- tetragonal ScCoC2 (scandium cobalt carbide) (space group P4/nmm): r²SCAN volume of the unit cell (Z = 2) 80.00 Å³
- tetragonal Ta-Ru-Pt compound TaRu2Pt (space group I-4m2): r²SCAN unit cell volume 118.5 Å³, number of atoms in the cell 8
- tetragonal Ag2CdSnTe4 (silver cadmium tin telluride) (space group I-42m): HSE unit-cell volume (Z = 2) 545.4 Å³
- cubic ordered In0.25Al0.75As (space group P-43m): DFT-LDA unit cell volume (8 atoms) 188.9 Å³, volume per atom 23.61 Å³
- monoclinic GeSeS (space group P2_1/c): r2SCAN+rVV10 volume of the conventional unit cell (48 atoms) 1351 Å³
- cubic Sr-Pb compound SrPb3 (space group Pm-3m): GGA-PBEsol cell volume (Z = 1) 120.3 Å³
- orthorhombic CsLa2CuSe4 (cesium lanthanum copper selenide) (space group Cmcm): r2SCAN+rVV10 conventional cell volume 957.4 Å³, number of formula units Z 4
- CuPt-ordered In2PAs: GGA-PBEsol unit cell volume (hexagonal axes) 321.5 Å³, number of formula units Z 3
- beta-brass (CuZn) (space group Pm-3m): SevenNet-l3i5 (machine-learned potential) volume of the unit cell 25.93 Å³, number of formula units Z 1
- monoclinic Sb2Ga2SSe5 (space group Cm): rev-vdW-DF2 cell volume V (20 atoms) 491.2 Å³
- monoclinic Ca2BiTaO6 (calcium bismuth tantalum oxide) (space group P2_1/c): GGA-PBE conventional cell volume (Z = 2) 288.7 Å³
- monoclinic BiTe2 (bismuth telluride) (space group C2/m): r2SCAN+D3(BJ) unit cell volume 843.1 Å³, number of formula units Z 8
- monoclinic SrNi2AlO6 (strontium nickel aluminum oxide) (space group C2/m): r²SCAN cell volume 241.8 Å³, number of atoms in the cell 20
- BAl3P2As2 (space group Pmm2): GGA-PBEsol cell volume (Z = 1) 153.4 Å³
- rhombohedral Lu2In2GaN5 (lutetium indium gallium nitride) (space group R-3m): MACE-MPA-0 (machine-learned potential) volume of the unit cell (hexagonal axes) 369.7 Å³, number of formula units Z 3
- triclinic YAlBr6 (yttrium aluminum bromide) (space group P-1): r²SCAN cell volume 651.8 Å³, number of atoms in the cell 16